Simulation summary

Ga2Ir2Co2FeTi (#115) was studied in DFT-r2SCAN, where its real part of the dielectric function at 633 nm equals 21 and its absorptive part ε_2 of the complex permittivity for 633 nm light equals 25. Within DFT-r2SCAN, MgSm2Ge2 (#127) is found to have a real part of the dielectric function at 633 nm of 12 and an absorptive part ε_2 of the complex permittivity for 633 nm light of 18.